Simulation summary

WC-type molybdenum monophosphide by r2SCAN meta-GGA -> average linear coefficient of thermal expansion (CTE) at 100 K 2.0 ×10⁻⁶ K⁻¹, average linear coefficient of thermal expansion (CTE) at 200 K 4.5 ×10⁻⁶ K⁻¹, average linear coefficient of thermal expansion (CTE) at room temperature 5.5 ×10⁻⁶ K⁻¹, average linear coefficient of thermal expansion (CTE) at 400 K 6.0 ×10⁻⁶ K⁻¹, average linear coefficient of thermal expansion (CTE) at 500 K 6.2 ×10⁻⁶ K⁻¹, average linear coefficient of thermal expansion (CTE) at 700 K 6.5 ×10⁻⁶ K⁻¹
baddeleyite (zirconium(IV) oxide), Ga-for-Zr substitution next to a Ge-for-Zr substitution by HSE06 hybrid DFT (remark: a level of Ga_Zr–Ge_Zr may be missing) -> metastable double acceptor level (−1/−2) above Ev 4.22 eV, metastable double acceptor level (−1/−2) below Ec 0.99 eV, metastable triple acceptor level (−2/−3) above Ev 3.55 eV, metastable triple acceptor level (−2/−3) below Ec 1.66 eV